Computed values

According to r²SCAN+rVV10, Sr2GaGeP (space group P21/m, No. 11) has a calculated band gap of 0.12 eV.

According to r²SCAN+rVV10, K2ReBrCl6 (space group P1, No. 1) has a VB1–VB2 splitting in the spin channel of the VBM of 0.00 eV.

At the r2SCAN level, GdCuAl3 (space group I4mm, No. 107) shows an average volume per atom of 18.3 Å³/atom.

At the r2SCAN level, Ti8ON7 (space group Fm-3m, No. 225) shows an imaginary part of the interband dielectric function at 3 eV of 2.8 and an imaginary part of the interband dielectric function at 5 eV of 5.4.